First-principles data

According to r2SCAN, Ru<sub>2</sub>AlGe (P4/mmm) has a formation enthalpy of -0.50 eV atom⁻¹. At the r²SCAN+rVV10 level, MgSn3Cl8 (C222) shows a formation enthalpy of -1.38 eV atom⁻¹.